Computed values

## copper indium scandium oxide (Cu2InScO4) [#12]
LC-ωPBE+SOC results
calculated direct gap Eg,dir: 8.201 eV

## intermetallic Mn2CoIn [#216], +1.2% biaxial strain in the (001) plane
PBEsol+DMFT results
largest lasting magnetic moment of any d shell in the paramagnetic regime: 3.299 Bohr magnetons
largest equal-time local magnetic moment of any d shell: 3.514 Bohr magnetons

## AgCuHgGeTe4 [#82]
r²SCAN+rVV10 results
DOS at EF with SOC: 0.03 per eV per atom

## C16H14Ag2CuN6 [#15]
r²SCAN+rVV10 results
average atomic basin volume of copper from Bader analysis: 10.3 Å³
average atomic basin volume of silver from Bader analysis: 24.4 Å³
average atomic basin volume of carbon from Bader analysis: 11.1 Å³
average atomic basin volume of nitrogen from Bader analysis: 17.2 Å³
average atomic basin volume of hydrogen from Bader analysis: 6.5 Å³

## antifluorite Li2Te [Fm-3m], -1% biaxial strain in the (001) plane
LC-ωPBE results
calculated direct gap Eg,dir: 8.683 eV
E(ε) − E(0): 1.022 meV/atom
mean biaxial stress (tension positive): -0.624 GPa

## fcc copper, Sb on a lattice site (SbCu), 1 in 27
AM05 results
remark: doubtful: it includes the strain energy of another functional's geometry
substitution energy E_sub: 0.55 eV

## protactinium tin sulfide (PaSnS4) [#12]
r²SCAN+rVV10 results
E_f: -1.13 eV/atom

## intermetallic Mo3W [#223]
r²SCAN+SOC results
electronic density of states near the Fermi level (within about 0.2 eV): 0.472 states/eV per atom

## Sc2LiAgHf2Se8 [#44]
HSE06 results
calculated density: 5.731 g cm⁻³
average nearest-neighbor distance ⟨dNN⟩: 2.602 angstrom
lattice parameter along the a axis: 7.822 angstrom
b: 7.923 angstrom
unit cell dimension c: 11.16 angstrom
Li–neighbour distance averaged over the 4 closest atoms: 2.553 angstrom

## NaZrPO5 [#15]
LDA results
remark: doubtful
harmonic average of the effective mass of holes over crystal directions: 0.861 m₀

## vanadium dioxide [#51]
HSE06 results
calculated Eg^dir: 2.13 eV
calculated density: 4.72 g cm⁻³
observed: VO2 (P21/c): density 4.65 g/cm³ (specific gravity)

## FeMo7S16 [P-6m2]
r²SCAN+rVV10 results
remark: the magnetic order is undecided
largest local moment: 2.47 Bohr magnetons
saturation magnetisation μ_0M_s: 0.05 T
absolute value of the spin polarization at EF: 81 %
energetic preference for ferromagnetism over the lowest-lying alternative ordering: 0.0 meV per magnetic atom

## zinc-blende GaN [F-43m], Ga and N on each other's sites, charge: 0
r²SCAN results
swap energy ΔE_swap for two nearby atoms: 14.98 eV

## intermetallic WMnIr6 [#123]
r²SCAN results
N(EF): 0.57 per eV per atom

## La6GaSn [P4/mmm]
r²SCAN results
E_f: -0.43 eV/atom

## V3W13 [Amm2]
r²SCAN results
width of the hyperbolic frequency range: 0.00 eV
mean imaginary part of the interband dielectric function from 800 to 2500 nm: 31

## MnNi4 [I4/m]
BEEF-vdW results
remark: doubtful: it includes the strain energy of another functional's geometry
E_f: -0.04 eV/atom

## non-crystalline HfO2-Nb2O5-Bi2O3 (molar ratio 81.7:14.8:3.6)
r²SCAN with HSE06's shift results
remark: a learned potential made the glass
calculated optical band gap (Tauc): 4.367 eV
refractive index n at λ = 633 nm: 2.138

## RbTi2SbO6 [C2/c]
r²SCAN results
hull distance: 83 meV/atom
cohesion energy: 5.58 eV/atom
calculated density: 3.83 g cm⁻³
heat of formation with spin-orbit effects included: -2.602 eV/atom

## lanthanum scandium platinum silicide (LaScPt2Si2) [#164], (10-10) facet, outermost layer half a layer of LaSc, subsurface PtSi
r²SCAN results
work function: 2.89 eV

## Na5GeP3 [P21/c]
r²SCAN results
first-neighbor distance r(Ge–P): 2.33 angstrom
first-neighbor distance r(Na–P): 2.85 angstrom

## intermetallic LaCo2In5 [#71]
r²SCAN results
Co quadrupolar coupling magnitude: 5.39 MHz
maximum cobalt nuclear quadrupole resonance (NQR) frequency: 1.12 MHz

## lithium platinum silicide (Li2Pt3Si) [#166]
r²SCAN results
modulus of rigidity (G): 66 GPa
E-modulus: 172 GPa

## C12H13NO2 [#4]
HSE06 results
calculated Eg^dir: 5.31 eV
calculated electronic band gap Eg with SOC included: 5.31 eV

## Ge4As7N [#146], on the lattice of Si4As7N
PBEsol results
min. optical phonon freq. at Γ (imag. as negative): 46.60 cm^-1

## P63/mmc Os(0001) on Fm-3m LiH(100), fit 2
r²SCAN+rVV10 with HSE06 band edges results
remark: this method failed a lab check: a barrier's change between two metals on one substrate
ΦBn: -0.0517 eV
ΦBp: 4.01 eV

## hexagonal HfB2(10-11)/half-Heusler TaRuSb(110) junction
r²SCAN+rVV10 results
remark: this method failed a lab check: work of separation
work of separation per unit area: 3.28 J/m^2

## intermetallic Sc9In2Al [#123]
r²SCAN results
N(EF): 0.64 per eV per atom

## titanium indium carbide (Ti2InC) [#194]
LDA results
elastic modulus C33: 278 GPa
elastic modulus C44: 97.8 GPa
elastic modulus C66: 120 GPa

## antiperovskite Gd3AlC, -3.6% biaxial strain in the (001) plane
HSE06 results
magnetic moment per atom: 4.24 μ_B/atom

## Li2Sc6Sb3Te6 [#12]
r²SCAN results
calculated density: 5.10 g cm⁻³
energy relative to competing phases: 30 meV/atom
cohesion energy: 4.12 eV/atom
density of states at the Fermi energy: 0.14 per eV per atom

## potassium bismuth fluoride (K2BiF8) [#12]
r²SCAN results
calculated Eg^dir: 2.28 eV
calculated electronic band gap Eg with SOC included: 2.29 eV